Simulation summary

CrFe₄Pd (F-43m)
functional: r2SCAN+rVV10
cell volume V (Z = 4): 316.9 Å³

V3Mo5 (Im-3m)
functional: r2SCAN meta-GGA
unit cell volume: 234.1 Å³
number of atoms in the cell: 16